DFT results

| crystal | symmetry | case | theory | Os isomer shift relative to a ¹⁸⁹Ir source [mm/s] |
|---|---|---|---|---|
| CuOs2F12 | P-1 | 189Os Mössbauer spectrum | r2SCAN+rVV10 | 0.24 |